Computed values

compound & functional & remark & result \\
\hline
Mo3Sr on amorphous HfO2 & r²SCAN & a learned potential made the glass & work function of the parted electrode 2.699 eV; unrelaxed work of separation 2.475 J/m² \\
LaTi on HfSiO$_{4}$ & r²SCAN & a learned potential made the glass & work function of the parted electrode 2.675 eV; unrelaxed work of separation 2.864 J/m² \\
crystalline WAlN$_{2}$ on HfO$_{2}$, interfacial oxygen 4.5 nm⁻² & r²SCAN & a learned potential made the glass & work function of the parted electrode 5.776 eV \\
largely disordered TlV on ZrO$_{2}$, interfacial oxygen 7 nm⁻² & r²SCAN & a learned potential made the glass & work function of the parted electrode 4.485 eV \\
largely disordered Pb$_{3}$Ru on HfSiO$_{4}$, interfacial oxygen 2 nm⁻² & r²SCAN & a learned potential made the glass & work function of the parted electrode 4.024 eV; unrelaxed work of separation 0.723 J/m² \\
Nb3Al on amorphous HfO2 & r²SCAN & a learned potential made the glass & work function of the parted electrode 3.841 eV; unrelaxed work of separation 2.652 J/m² \\
Pt$_{3}$Sr on HfO$_{2}$ & r²SCAN & a learned potential made the glass & work function of the parted electrode 2.601 eV; unrelaxed work of separation 2.234 J/m² \\